Simulation summary

| Crystal | Space group | Case | Functional | Result |
|---|---|---|---|---|
| Ta₄Nb₂C₃P₃ | No. 15 | - | r2SCAN | 3p orbital population per P atom (occupied states) 3.7; occupied P 3p band centre relative to EF -4.58 eV |
| LaSeCl | F-43m | - | TASK | absorption edge at α = 10 μm⁻¹ 4.232 eV; optical reflectivity at a wavelength of 589 nm 14.10 %; index of refraction at 589 nm 2.202; k (589 nm) 0.000; index of refraction at 193 nm 2.445; k (193 nm) 1.116 |
| Ta₅Nb₆Rh | No. 65 | - | r2SCAN | density of states at the Fermi energy including spin-orbit interaction 1.01 per eV per atom; atomization energy per atom with SOC 6.84 eV atom⁻¹ |
| TiCuAl | No. 63 | - | r2SCAN | average interband ε₂ between 800 and 2500 nm 30 |
| GdPtSi | No. 109 | - | r2SCAN | net magnetic moment μ 0.00 μ_B/atom |
| LiSr₂InBr₆ | No. 146 | - | r²SCAN+rVV10 | in-plane (ab) electron effective mass 0.79 m_0; effective electron mass in the c direction 1.8 m_0 |
| Ti₂Ag₂C | No. 166 | - | PBEsol | frequency of the lowest Γ-point optical mode (negative values denote imaginary frequencies) 69.03 cm-1; 300 K lattice-scattering resistivity in the basal plane 34.69 μΩ-cm; phonon-limited resistivity along the c axis at 300 K 30.49 μΩ-cm; λe-ph 0.177; mean free path le of conduction electrons at 300 K 7.630 nm |
| half-Heusler NbCoGe | - | at 300 kelvin | r2SCAN | frequency at 50% cumulative lattice thermal conductivity for 100 nm grains 154 cm-1; frequency at 90% cumulative lattice thermal conductivity for 100 nm grains 228 cm-1 |
| SrNb5O13 | Pbcm | - | r2SCAN | net magnetic moment μ 0.05 μ_B/atom |
| P63/mmc Mg(10-11) on P3121 Te(10-10) | - | - | r²SCAN+rVV10 | shortest nearest-neighbor distance across the interface 2.69 angstrom; potential step due to the interface dipole -0.602 eV |
| InBO₃(101̄1) (R3̄c) grown on ScAl₃N₄(010) (Cm) [wurtzite (11-20)] | - | - | r²SCAN+rVV10 with HSE06 band edges | VBO (film − the substrate) -1.45 eV; CBO (film − the substrate) -1.73 eV |
| PtS₂ | No. 186 | at 600 kelvin | r²SCAN+rVV10 | frequency at 50% cumulative lattice thermal conductivity for 100 nm grains 91 cm-1; frequency at 90% cumulative lattice thermal conductivity for 100 nm grains 143 cm-1 |
| CuRhAl12 | R-3 | - | MACE-MPA-0 (machine-learned potential) | frequency of the lowest Γ-point optical mode (negative values denote imaginary frequencies) 52.15 cm-1 |
| ScMg₂ZrAg₂Au₂ | No. 115 | - | r2SCAN | distance between the nearest magnesium and gold atoms 2.88 angstrom; distance between the nearest zirconium and gold atoms 2.88 angstrom; distance between the nearest magnesium and silver atoms 2.89 angstrom; distance between the nearest scandium and silver atoms 2.89 angstrom |
| SrP(101̄0) (P6̄2m) with a RbF(100) (Fm3̄m) overlayer | - | - | r²SCAN+rVV10 | interface separation energy 0.595 J/m²; shortest nearest-neighbor distance across the interface 2.42 angstrom; potential step due to the interface dipole -2.44 eV |
| NaLa₄AuO₈ | No. 65 | - | r2SCAN | hole effective mass along [001] 2.3 m_0; hole effective mass along the a axis 2.3 m_0 |